Calculated properties

monoclinic CaThI6 (C2/m), nanosheet, 1 layer / MACE-MPA-0+D3(BJ) (machine-learned potential) / cleavage energy: 0.21 J m-2
orthorhombic HRhS2 (Pmn2_1), nanosheet, 3 layers / HSE06+D3 / cleavage energy: 0.31 J m-2
rhombohedral SrCdAsI (R-3m), nanosheet, 1 layer / r2SCAN+D3(BJ) / cleavage energy: 0.19 J m-2
hexagonal Ni2PTe2 (P6_3/mmc), nanosheet, 2 layers / r2SCAN+rVV10 / cleavage energy: 0.39 J m-2
triclinic Re2S3Se (P-1), nanosheet, 2 layers / r2SCAN+D3(BJ) / cleavage energy: 0.42 J m-2
triclinic Si2Te2I (P-1), nanosheet, 4 layers / HSE06+D3 / cleavage energy: 0.15 J m-2
monoclinic WSSe (Pm), nanosheet, 4 layers / r2SCAN+D3(BJ) / cleavage energy: 0.49 J m-2
orthorhombic TaNiTe2 (Pmna), nanosheet, 1 layer / r2SCAN+D3(BJ) / cleavage energy: 0.49 J m-2
monoclinic MoReS3Se (Cm), nanosheet, 2 layers / r2SCAN+D3(BJ) / cleavage energy: 0.49 J m-2
monoclinic HfPt3Se8 (C2/m), nanosheet, 1 layer / rVV10 / cleavage energy: 0.41 J m-2
hexagonal PbZnSe2 (P6_3mc), nanosheet, 1 layer / rev-vdW-DF2 / cleavage energy: 0.81 J m-2
triclinic CdAlCl4 (P-1), nanosheet, 1 layer / r2SCAN+D3(BJ) / cleavage energy: 0.16 J m-2